{"formula": "C12H14N4O6", "sg": "P-1", "xc": "HSE06", "calculated energy gap [eV]": 3.6}
{"formula": "trigonal Al3As8Ga3In2", "sg": "P3m1", "xc": "HSE06", "calculated energy gap [eV]": 1.2}